Crystal	Space group	System	Method	Result
La₄SnSb	#15	-	DFT-r2SCAN	avg. Bader charge (La) 0.82 e; avg. Bader charge (Sn) -1.50 e; avg. Bader charge (Sb) -1.79 e
Mg₃Zn₂Ga	#123	-	DFT-r2SCAN	calculated Eg 0.00 eV
4H-SiC	P63mc	P on C's site next to Sc on Si's site	DFT-HSE06	complex binding energy (Fermi energy at the valence band edge, positive means attraction) 0.43 eV; complex binding energy (Fermi energy at mid-gap, positive means attraction) 0.60 eV; complex binding energy (Fermi energy at the conduction band edge, positive means attraction) 0.60 eV; complex binding energy (neutral pair from neutral constituents, positive means attraction) 3.27 eV
CaMg₃(CO₃)₄	#155	F_O center, Wyckoff 9e, fractional coordinates (0.86, 0, 0.5), defect formation energy minimized over allowed chemical potentials	r2SCAN with HSE06 band edges	defect formation energy at the valence band maximum (q = +1) -1.06 eV; defect formation energy at the valence band maximum (q = 0) 2.75 eV; defect formation energy at the valence band maximum (q = -1) 7.08 eV
PrPtSb	#186	-	DFT-r2SCAN	plasma frequency ωp 2.27 eV; Fermi-surface rms average of vF 4.38 ×10⁵ m/s; bulk resistivity × electron mean free path 46.9 ×10⁻¹⁶ Ω m²; min. plasma freq. 1.48 eV; maximum Drude plasma frequency 2.58 eV; figure of merit ρλ along the optimal transport axis 38.6 ×10⁻¹⁶ Ω m²
C₁₀H₁₀Cl₂N₂O₄	#14	-	r2SCAN+rVV10	first-neighbor distance r(H–O) 1.00 Å; first-neighbor distance r(H–N) 1.02 Å; first-neighbor distance r(C–H) 1.08 Å; first-neighbor distance r(C–O) 1.24 Å; nearest-neighbour spacing d(C–C) 1.39 Å; first-neighbor distance r(C–Cl) 1.73 Å
LaAs₂P₃	#11	at a temperature of 600 K	DFT-r2SCAN	phonon thermal conductivity in the a direction inside one 100 nm grain 0.61 W/m-K; lattice thermal conductivity κL of an individual 100 nm crystallite along the b axis 1.4 W/m-K; intragrain lattice thermal conductivity along c for a grain size of 100 nm 1.2 W/m-K
ZrNiAl3	P21/m	-	DFT-r2SCAN	magnitude of e²qQ/h at the Ni site 11.4 MHz; highest Ni NQR frequency 5.83 MHz